First-principles data

Task: estimate the CAM-B3LYP result for ordered Cs0.4Na0.2Li0.4Br (space group P-1) (remark: doubtful: it includes the strain energy of another functional's geometry).
Answer: energy relative to the C2/m ordering -156.0 meV per atom